Computed values

When ordered WSe1.75S0.25 (R3m) is calculated with r2SCAN+D3(BJ), the unit-cell volume (hexagonal axes, 36 atoms) is 729.8 Å³ and the volume per atom is 20.27 Å³.

We ran r2SCAN on YPt2Cu (P4/mmm) and found that its unit cell volume (Z = 1) is 66.76 Å³.

When Ti2Te3 (P-3m1) is calculated with r2SCAN+rVV10, the unit cell volume is 134.0 Å³, the number of atoms in the cell is 5 and the volume per atom is 26.80 Å³.

When CaGeO3 (I4/mcm) is calculated with r2SCAN, the conventional cell volume (Z = 4) is 208.1 Å³.

We ran r2SCAN on RbKAgO(NO3) (Pca21) and found that its unit cell volume (32 atoms) is 572.2 Å³.

We ran r2SCAN on Na3LaTi2Nb2O12 (C2) and found that its unit cell volume is 475.2 Å³ and its number of formula units Z is 2.

We ran r2SCAN on Ta2Mo (Fmmm) and found that its volume of the unit cell (12 atoms) is 206.5 Å³.

When Ga4CO4 (I-4) is calculated with r2SCAN, the unit cell volume (18 atoms) is 232.3 Å³.

When LiHgBi (Cmcm) is calculated with rev-vdW-DF2, the volume of the conventional unit cell is 282.8 Å³ and the number of formula units Z is 4.

When FrAuS (Cmcm) is calculated with LDA, the volume of the unit cell is 425.4 Å³ and the number of formula units Z is 4.

When Zr2Se3S (Cm) is calculated with LDA, the unit cell volume is 277.7 Å³, the number of formula units Z is 2 and the volume per atom is 23.14 Å³.

We ran SevenNet-l3i5 (machine-learned potential) on Cs2Pb2ClBr5 (Fmm2) and found that its unit cell volume is 1642 Å³ and its number of atoms in the cell is 40.

When SrRhP (P63/mmc) is calculated with r2SCAN, the unit cell volume (Z = 2) is 128.8 Å³.

When NiSe2 (P-1) is calculated with r2SCAN+rVV10, the conventional cell volume (Z = 6) is 329.6 Å³.

When YInSn2 (Cmmm) is calculated with r2SCAN, the volume of the conventional unit cell is 427.0 Å³ and the number of formula units Z is 4.

When Mg2Al3GaGe2N8 (Cm) is calculated with PET-OMAD-S (machine-learned potential), the cell volume V is 362.0 Å³ and the number of atoms in the cell is 32.